First-principles data

When Zr$_5$TaCoGa$_2$ in Ama2, orthorhombic (far configuration) is calculated with r2SCAN+SOC (remark: doubtful: it includes the strain energy of another functional's geometry), the defect–defect interaction energy (negative if attractive) is 0.014 eV.

When Zn15CdS10Te6 in P3m1 (middle pair) is calculated with r²SCAN, the defect–defect interaction energy (negative if attractive) is -0.041 eV.